First-principles data

Task: estimate the MACE-MPA-0 (machine-learned potential) result for Ti4AuAg in P4/mmm, No. 123.
Answer: cell volume 103.0 Å³ and number of atoms in the cell 6

Q: What does SCAN+rVV10 give for HfTiN2O in I4mm?
A: The unit cell volume (10 atoms) is 154.7 Å³ and the volume per atom is 15.47 Å³.

Q: What does r²SCAN+D3(BJ)-ATM give for Mg3ZnSeTe3 in R3m, No. 160?
A: The volume of the conventional unit cell (hexagonal axes) is 721.8 Å³, the number of formula units Z is 3 and the volume per atom is 30.08 Å³.

Q: What does PET-OMAD-S+D3(BJ) (machine-learned potential) give for bismuth disulfide (BiS2) in C2/m, No. 12?
A: The unit-cell volume is 284.4 Å³ and the number of formula units Z is 4.